Simulation summary

- RbBa4Sb3O (I4/mcm), at 300 K: r2SCAN+rVV10 median free path of the heat carriers 18 nm, median velocity of the phonons responsible for heat conduction 1.6 km s⁻¹, median relaxation time of heat-carrying phonons 11 ps
- MoCrO₄ (I4₁md, No. 109): DFT-HSE06 calculated smallest direct band-gap energy E_g,dir 2.04 eV, crystallographic density D_x 5.59 g/cm3
- Na3Y2AcS6 (C2/m): r2SCAN shifted to the HSE06 gap threshold energy for direct absorption of 1 per micrometer 3.90 eV, calculated energy difference ΔE (absorption onset minus band gap) 0.47 eV, threshold energy for direct absorption of 10 per micrometer 4.09 eV, linear absorption coefficient (direct transitions, 589 nm) 0.00 per μm, ideal solar cell efficiency for a 0.5 μm thick absorber with direct absorption only 0.2 %
- NiRbAsBr₆ (P312, No. 149): r2SCAN+U+rVV10 energy above the ground-state hull 72 meV atom⁻¹, crystallographic density D_x 3.91 g/cm3
- ThSe(100) grown on hexagonal Si₃N₄(101̄0): r2SCAN+rVV10 shortest interfacial contact distance 2.25 Å, interface dipole -2.10 eV
- Zn₄Te₃Se (P4̄3m, No. 215), nitrogen incorporated on the selenium sublattice: r2SCAN+rVV10 with HSE06 band edges E(-1/0) - E_VBM 0.08 eV, E_CBM - E(-1/0) 2.00 eV
- NiCo₇ (Fm3̄m, No. 225): DFT-r2SCAN shear modulus 91.7 GPa, modulus of elasticity 240 GPa, Poisson's ratio σ 0.31, crystallographic density D_x 9.09 g/cm3, bulk modulus under hydrostatic loading 211 GPa, universal anisotropy 2.3
- Cu2HgGeSeS3 (Cm), electrons: HSE06 + spin-orbit coupling Seebeck coefficient at 600 K and a carrier concentration of 1e+18 cm⁻³ -329 μV K⁻¹, Seebeck coefficient at 600 K and a carrier concentration of 1e+19 cm⁻³ -152 μV K⁻¹, Seebeck coefficient at 600 K and a carrier concentration of 1e+20 cm⁻³ -61 μV K⁻¹
- TmIn₃(110)/AgAlSe₂(101) interface: r2SCAN+rVV10 with HSE06 band edges (remark: this method failed a lab check: a barrier's change between two metals on one substrate; 4f levels left out) barrier height Φ_Bn 0.663 eV, barrier height Φ_Bp 1.65 eV
- BiBaPO₆ (P312, No. 149): DFT-PBEsol calculated energy gap 1.48 eV
- TiHfN (P3m1, No. 156), sulfur incorporated on the nitrogen sublattice, 1/9 substitution: r2SCAN-L (remark: doubtful: it includes the strain energy of another functional's geometry) substitution energy E_sub 1.49 eV
- PtNiCaO₄ (Imma, No. 74): r2SCAN+U magnetic transition temperature (MFA) 18 K, paramagnetic Curie–Weiss temperature 6.4 K, spin-wave bandwidth 11 meV, largest spin-wave velocity 1.0 km s⁻¹, minimum spin-wave velocity 0.14 km s⁻¹